{"compound": "Ba2Mg3Cu2", "space_group": "C2/m", "method": "r2SCAN", "hull distance [meV/atom]": 70, "crystal binding energy relative to isolated atoms [eV per atom]": 2.45, "N(EF) [per eV per atom]": 0.60, "unenhanced Sommerfeld coefficient γ [mJ/(mol K²)]": 9.87, "density [g/cm^3]": 4.05}